Task: estimate the r2SCAN+rVV10 result for MnTeSe in P3m1, no. 156.
Answer: ΔE_hull 78 meV per atom, cohesive energy of the solid 3.43 eV/atom, D(EF) 0.36 per eV per atom, Sommerfeld constant without mass enhancement 2.55 mJ/(mol K²), mass density 6.18 g cm⁻³ and formation energy per atom including spin-orbit coupling -0.545 eV/atom